Simulation summary

Within PET-OMat-S (machine-learned potential), MgPbSe2 (P3m1) is found to have a unit cell volume of 132.4 Å³ and a number of formula units Z of 1.